With GGA-PBEsol, we obtain for hexagonal GePd3Pt3Si2 in #189 a lowest optical-branch frequency at the BZ center (negative for an imaginary mode) of 48.16 cm-1.
With r²SCAN+D3(BJ), we obtain for α-F2Kr (under an applied pressure of 8 GPa) a lowest optical-branch frequency at the BZ center (negative for an imaginary mode) of 226.5 cm-1.